DFT results

Formula; Space group; Functional; Magnitude of ms(Ni) with SOC [Bohr magnetons]; net spin moment μS from a spin-orbit calculation [μB per formula unit]
AgNiPtO4; Imma, No. 74; r2SCAN+U; 1.42; 1.01